DFT results

When Al3SbAs2 in #63 is calculated with DFT-PBEsol, the conventional cell volume (Z = 4) is 473.8 Å³. When Ag in #229 is calculated with DFT-r2SCAN, the volume of the conventional unit cell (2 atoms) is 34.81 Å³.